First-principles data

* MgCu2F8 (P21/c, no. 14): r²SCAN elastic stiffness constant C11 89.7 GPa, elastic stiffness constant C12 19.4 GPa, elastic stiffness constant C13 37.9 GPa, elastic stiffness constant C22 48.7 GPa, elastic stiffness constant C23 23.4 GPa, elastic stiffness constant C33 107 GPa
* InZn16Zr2 (R3m, no. 160): r²SCAN elastic stiffness constant C11 191 GPa, elastic stiffness constant C12 61.1 GPa, elastic stiffness constant C13 60.8 GPa, elastic stiffness constant C33 206 GPa, elastic stiffness constant C44 62.9 GPa, elastic stiffness constant C14 -1.3 GPa
* La4SiO8 (Pnma, no. 62): r²SCAN elastic stiffness constant C44 47.2 GPa, elastic stiffness constant C55 42.3 GPa, elastic stiffness constant C66 45.4 GPa
* VZnAgO4 (I-4, no. 82): r²SCAN elastic stiffness constant C11 79.9 GPa, elastic stiffness constant C12 48.6 GPa, elastic stiffness constant C13 59.2 GPa, elastic stiffness constant C33 82.6 GPa, elastic stiffness constant C44 17.1 GPa, elastic stiffness constant C66 16.5 GPa
* Co4CaO8 (C2/m, no. 12): r2SCAN+U elastic stiffness constant C46 17.6 GPa
* RhSmGe (Pnma, no. 62): r²SCAN elastic stiffness constant C11 192 GPa, elastic stiffness constant C12 72.9 GPa, elastic stiffness constant C13 91.0 GPa, elastic stiffness constant C22 195 GPa, elastic stiffness constant C23 108 GPa, elastic stiffness constant C33 139 GPa
* Cu6SrP2 (P4/mmm, no. 123): r²SCAN elastic stiffness constant C11 183 GPa, elastic stiffness constant C12 3.3 GPa, elastic stiffness constant C13 65.3 GPa, elastic stiffness constant C33 115 GPa, elastic stiffness constant C44 39.7 GPa, elastic stiffness constant C66 12.4 GPa
* CrZr2Si2 (C2/m, no. 12): r²SCAN elastic stiffness constant C46 -1.0 GPa
* La4O3N2 (C2/m, no. 12): r²SCAN elastic stiffness constant C46 9.2 GPa
* C11H11Br2N2Sb (P21/m): r2SCAN+rVV10 elastic stiffness constant C44 4.0 GPa, elastic stiffness constant C55 5.9 GPa, elastic stiffness constant C66 9.6 GPa, elastic stiffness constant C15 -4.8 GPa, elastic stiffness constant C25 1.0 GPa, elastic stiffness constant C35 -3.5 GPa
* Ga2Cu2PdLa (Cmmm, no. 65): r²SCAN elastic stiffness constant C11 136 GPa, elastic stiffness constant C12 82.3 GPa, elastic stiffness constant C13 93.1 GPa, elastic stiffness constant C22 149 GPa, elastic stiffness constant C23 79.7 GPa, elastic stiffness constant C33 184 GPa
* gordonite (MgAl2(PO4)2(OH)2·8H2O): r²SCAN elastic stiffness constant C45 -1.7 GPa, elastic stiffness constant C46 1.9 GPa, elastic stiffness constant C56 -1.0 GPa
* Zn3Ce (Pnma, no. 62): r²SCAN elastic stiffness constant C44 22.7 GPa, elastic stiffness constant C55 32.5 GPa, elastic stiffness constant C66 32.3 GPa
* CaMgSnAs2 (Cmc21): r2SCAN+rVV10 elastic stiffness constant C11 99.0 GPa, elastic stiffness constant C12 28.4 GPa, elastic stiffness constant C13 20.7 GPa, elastic stiffness constant C22 66.5 GPa, elastic stiffness constant C23 31.8 GPa, elastic stiffness constant C33 72.1 GPa
* Al9Pd2La (I41/amd, no. 141): r²SCAN elastic stiffness constant C11 151 GPa, elastic stiffness constant C12 86.2 GPa, elastic stiffness constant C13 77.9 GPa, elastic stiffness constant C33 134 GPa, elastic stiffness constant C44 44.3 GPa, elastic stiffness constant C66 73.5 GPa
* LaSbO4 (lanthanum orthoantimonate) (P21/c, no. 14): r²SCAN elastic stiffness constant C46 -6.3 GPa
* Ga3Ca4Ge (Pmm2, no. 25): r²SCAN elastic stiffness constant C44 25.9 GPa, elastic stiffness constant C55 33.7 GPa, elastic stiffness constant C66 39.6 GPa
* MgLa4Te7 (Cm, no. 8): r2SCAN+rVV10 elastic stiffness constant C11 68.0 GPa, elastic stiffness constant C12 33.1 GPa, elastic stiffness constant C13 33.7 GPa, elastic stiffness constant C22 84.4 GPa, elastic stiffness constant C23 28.0 GPa, elastic stiffness constant C33 67.0 GPa
* CrCl3 (chromic chloride) (C2/m, no. 12): r2SCAN+U+rVV10 elastic stiffness constant C46 -0.9 GPa
* CoVP (Pnma, no. 62): r²SCAN elastic stiffness constant C11 370 GPa, elastic stiffness constant C12 139 GPa, elastic stiffness constant C13 114 GPa, elastic stiffness constant C22 351 GPa, elastic stiffness constant C23 125 GPa, elastic stiffness constant C33 451 GPa
* PdAs2O6 (palladium(II) metaarsenate) (Pmna, no. 53): r²SCAN elastic stiffness constant C44 13.7 GPa, elastic stiffness constant C55 6.4 GPa, elastic stiffness constant C66 21.3 GPa
* RuNiV2 (P4/mmm, no. 123): r²SCAN elastic stiffness constant C11 255 GPa, elastic stiffness constant C12 181 GPa, elastic stiffness constant C13 198 GPa, elastic stiffness constant C33 328 GPa, elastic stiffness constant C44 119 GPa, elastic stiffness constant C66 132 GPa
* Sc4SrS6 (Cmcm, no. 63): r²SCAN elastic stiffness constant C11 156 GPa, elastic stiffness constant C12 56.4 GPa, elastic stiffness constant C13 41.6 GPa, elastic stiffness constant C22 129 GPa, elastic stiffness constant C23 53.1 GPa, elastic stiffness constant C33 129 GPa
* Fe2CoPt3 (Cmmm): r²SCAN elastic stiffness constant C11 285 GPa, elastic stiffness constant C12 205 GPa, elastic stiffness constant C13 172 GPa, elastic stiffness constant C22 283 GPa, elastic stiffness constant C23 165 GPa, elastic stiffness constant C33 321 GPa